Computed values

| formula | space group | case | method | remark | maximum PF/τ at 300 K [×10¹⁰ W/(m K² s)] | maximum PF/τ at 600 K [×10¹⁰ W/(m K² s)] | maximum PF/τ at 900 K [×10¹⁰ W/(m K² s)] |
|---|---|---|---|---|---|---|---|
| Y₂CuInS₄ | Cmcm | conduction electrons | HSE06 with spin–orbit coupling | - | 8.1 | 19 | 28 |
| SnGeS₂ | Pmc2₁ | conduction electrons | r2SCAN with spin–orbit coupling | The undoped crystal's own electrons and holes change the coefficient by 10 μV/K or more up to 10¹⁸ per cm³ at 900 K, and the second set's often at heavier doping and lower temperature too. Those values hang on the gap, and on giving electrons and holes the same relaxation time. r2SCAN usually makes a gap too narrow. HSE06 gives these bands a gap of 1.28 eV | 10 | 35 | 66 |
| 3R-WSe₂ | - | conduction electrons | HSE06 with spin–orbit coupling | - | 21 | 60 | 99 |
| calcite-type AlBO₃ | - | holes | r2SCAN with spin–orbit coupling | - | 16 | 45 | 64 |